Simulation summary

- Ta2PdS6 in C2/m, Pr on Pd's site, in the growth that favours it most: r2SCAN+rVV10 with HSE06 band edges formation energy with Fermi level at valence band top (charge +1) 2.62 eV, formation energy with Fermi level at valence band top (charge 0) 2.91 eV